Computed values

compound	symmetry	method	computed E_onset − Eg [eV]	absorption threshold for vertical transitions at α = 10 μm⁻¹ [eV]	direct optical absorption coefficient α at λ = 589 nm [per μm]	ideal solar cell efficiency η (thickness L = 0.5 μm, direct absorption) [%]
rhombohedral ordered Mg0.5Hg0.5S	R3m, #160	r2SCAN shifted to the HSE06 gap	0.03	2.79	4.8	27.7
tetragonal Al4 C4 Ce1	I4/m, #87	r2SCAN shifted to the HSE06 gap	0.33	1.42	55	19.6